We ran r²SCAN with HSE06 band edges on gadolinium on the zinc site in Cs₃ZnH₅ (I4/mcm) and found that its zero-phonon line energy E_ZPL for capture of a hole by the defect with charge 0 is 2.01 eV, its reorganization energy for hole capture by the q = 0 defect is 0.76 eV, its mean phonon energy ħω for hole capture at q = 0 is 91 meV, its classical NMP hole-capture barrier (initial charge state 0) is 0.52 eV, its emission peak energy for radiative hole capture in charge state 0 is 1.26 eV and its free-to-bound emission linewidth at 300 K (hole capture in charge state 0) is 0.64 eV.
We ran r²SCAN with HSE06 band edges on aluminum on the zirconium site in Ca₂ZrTiSi₂O₁₀ (P1̄) and found that its zero-phonon line energy E_ZPL for capture of an electron by the defect with charge 0 is 3.64 eV, its dFC (electron capture, initial charge state 0) is 1.65 eV, its mean energy of the phonons coupled to electron capture by a center of charge 0 is 69 meV, its S (Huang–Rhys, lower bound) for e⁻ capture at q = 0 is 23.8, its classical electron capture barrier ΔEb (initial charge 0) is 0.60 eV and its emission peak energy for radiative electron capture in charge state 0 is 1.99 eV.
When cobalt on the magnesium site in K₂Mg₂AsP (P4mm) is calculated with r²SCAN+rVV10 with HSE06 band edges, the zero-phonon line energy E_ZPL for capture of a hole by the defect with charge -1 is 1.71 eV, the reorganization energy for hole capture by the q = -1 defect is 0.33 eV, the mean phonon energy ħω for hole capture at q = -1 is 26 meV, the lower bound on the Huang–Rhys factor S for hole capture in charge state -1 is 12.7, the classical NMP hole-capture barrier (initial charge state -1) is 1.42 eV and the emission peak energy for radiative hole capture in charge state -1 is 1.38 eV.
When a copper interstitial defect in actinium chloride (P6₃/m) is calculated with r²SCAN+rVV10 with HSE06 band edges (remark: further charges may be stable), the zero-phonon line energy E_ZPL for capture of an electron by the defect with charge +2 is 5.15 eV.
We ran r²SCAN with HSE06 band edges on a gallium self-interstitial in chalcopyrite copper gallium diselenide and found that its zero-phonon line energy E_ZPL for capture of an electron by the defect with charge +2 is 1.17 eV, its dFC (electron capture, initial charge state +2) is 0.14 eV, its mean energy of the phonons coupled to electron capture by a center of charge +2 is 18 meV, its S (Huang–Rhys, lower bound) for e⁻ capture at q = +2 is 8.0, its classical electron capture barrier ΔEb (initial charge +2) is 1.86 eV and its emission peak energy for radiative electron capture in charge state +2 is 1.03 eV.
We ran DFT-HSE06 on Sb on Mo's site in MoO3-II (P21/m) and found that its zero-phonon line energy E_ZPL for capture of a hole by the defect with charge -1 is 2.28 eV, its reorganization energy for hole capture by the q = -1 defect is 1.05 eV, its mean phonon energy ħω for hole capture at q = -1 is 73 meV, its lower bound on the Huang–Rhys factor S for hole capture in charge state -1 is 14.4, its classical NMP hole-capture barrier (initial charge state -1) is 0.36 eV and its emission peak energy for radiative hole capture in charge state -1 is 1.23 eV.
When H on Se's site in 2H-WSe2 (P63/mmc) is calculated with DD-RSH-CAM, the zero-phonon line energy E_ZPL for capture of a hole by the defect with charge -1 is 1.09 eV, the reorganization energy for hole capture by the q = -1 defect is 0.24 eV, the mean phonon energy ħω for hole capture at q = -1 is 55 meV, the classical NMP hole-capture barrier (initial charge state -1) is 0.78 eV, the emission peak energy for radiative hole capture in charge state -1 is 0.86 eV and the free-to-bound emission linewidth at 300 K (hole capture in charge state -1) is 0.30 eV.
When Nb on Hf's site in Ag2HfF6 (P-62m) is calculated with r²SCAN with HSE06 band edges (remark: further charges may be stable), the zero-phonon line energy E_ZPL for capture of a hole by the defect with charge 0 is 3.16 eV, the reorganization energy for hole capture by the q = 0 defect is 1.76 eV, the mean phonon energy ħω for hole capture at q = 0 is 33 meV and the lower bound on the Huang–Rhys factor S for hole capture in charge state 0 is 53.1.